Simulation summary

Calculations on the Sr2GaSbO6(100) surface in I4/m with r2SCAN+rVV10 yield a surface energy of 1.62 J/m².
Calculations on the BaAu2GeTe4(010) surface in I222 (11.9 Å thin film) with PBEsol+D3(BJ) (remark: doubtful: it includes the strain energy of another functional's geometry) yield a surface energy of 0.48 J/m².
With r²SCAN, we obtain for the Mn3Pd(01-12) surface in R-3m a surface energy of 1.50 J/m².
Calculations on the Ba10Ga4O(301) surface in I222 with r2SCAN+rVV10 (remark: perhaps lowered by a distortion) yield a surface energy of 0.38 J/m².
With r2SCAN+rVV10, we obtain for the C10H4O4Pb(001) surface in P-1 (outermost layer Pb (out of PbO), subsurface O (out of HO), H (out of HO), O (out of PbO) and C) a surface energy of 0.24 J/m².
Calculations on the FeCo5Pd2(11-20) surface in P3m1 (6.4 Å thin film) with EAM (force field) yield a surface energy of 1.95 J/m².
With r2SCAN+rVV10, we obtain for the ZnIn2SiP4(010) surface in Pc a surface energy of 0.75 J/m².
With r²SCAN, we obtain for the Tb4RuTe(001) surface in Pnma a surface energy of 0.79 J/m².
Calculations on the AsClF2(140) surface in Ama2 with r²SCAN yield a surface energy of 0.04 J/m².
Calculations on the defect chalcopyrite ZnGa2Se4(103) surface with r2SCAN+rVV10 yield a surface energy of 0.68 J/m².
With r²SCAN, we obtain for the Fe3Zn5(221) surface in Cmmm a surface energy of 1.49 J/m².
Calculations on the Ba3Ni2O6(001) surface in I4/mmm with r²SCAN yield a surface energy of 0.41 J/m².